Simulation summary

At the r²SCAN level, Ga$_3$CrV$_5$N$_3$ (P31m) (remark: the magnetic order is undecided) shows a total magnetic moment of 0.32 μB per formula unit.
According to GGA-PBE, hematite (Fe$_2$O$_3$) has a total magnetic moment of 0.00 μB per formula unit.
At the r²SCAN+U level, K3CeF6 (Fm-3m) (remark: the magnetic order is undecided) shows a total magnetic moment of 1.0 μB per formula unit.
According to r²SCAN+rVV10, Bi$_2$NdLi$_3$ (P$\bar{3}$m1) (remark: 4f moments left out) has a total magnetic moment of 0.00 μB per formula unit.